First-principles data

Task: estimate the HSE result for Cs2KZrF6 (space group R-3).
Answer: computed minimum direct band gap 1.94 eV

Q: What does HSE give for Np(PO4)F2 (space group Pmmn)?
A: The computed minimum direct band gap is 2.89 eV.

Q: What does HSE give for RbNa3(NO3)4 (space group R32)?
A: The computed minimum direct band gap is 4.95 eV and the computed fundamental gap including spin–orbit effects is 4.95 eV.

Task: estimate the HSE result for Nb3Cl7 (space group Cmce).
Answer: computed minimum direct band gap 1.45 eV and computed fundamental gap including spin–orbit effects 1.44 eV

Q: What does HSE give for C7H7Cl5Ru (space group P-1)?
A: The computed minimum direct band gap is 3.57 eV and the computed fundamental gap including spin–orbit effects is 3.56 eV.

Q: What does HSE give for KUO2(SO4)(OH)·H2O (space group P21/c)?
A: The computed minimum direct band gap is 4.46 eV, the computed fundamental gap including spin–orbit effects is 4.16 eV and the computed min. direct gap (incl. SOC) is 4.16 eV.

Q: What does HSE give for Ag2VO2(PO4) (space group C2/m)?
A: The computed minimum direct band gap is 3.34 eV and the computed fundamental gap including spin–orbit effects is 3.22 eV.

Task: estimate the HSE06+D3 result for BaAgSeF (space group P4/nmm).
Answer: computed minimum direct band gap 2.42 eV, ρ_calc 6.68 g cm⁻³ and energy above the lowest-energy combination of other phases -60 meV/atom

Task: estimate the HSE result for fluoborite (Mg3(BO3)F3).
Answer: computed minimum direct band gap 7.66 eV

Task: estimate the HSE result for KMg4P3 (space group P4/mmm).
Answer: computed minimum direct band gap 2.21 eV

Task: estimate the r²SCAN result for MgMn2S4 (space group Imma).
Answer: computed minimum direct band gap 0.40 eV

Task: estimate the HSE result for Cs2AgPuBr6 (space group Fm-3m).
Answer: computed minimum direct band gap 3.13 eV

Task: estimate the r²SCAN+rVV10 result for C8H3ClO3 (space group P-1).
Answer: computed minimum direct band gap 2.85 eV

Q: What does r²SCAN give for AgGaGeO4 (space group I-4)?
A: The computed minimum direct band gap is 1.98 eV.

Task: estimate the HSE result for Rb3Ba2NpO6 (space group C2/m).
Answer: computed minimum direct band gap 3.02 eV

Task: estimate the HSE result for AuAlAt4 (space group I-4).
Answer: computed minimum direct band gap 2.28 eV, computed fundamental gap including spin–orbit effects 1.33 eV and computed min. direct gap (incl. SOC) 1.33 eV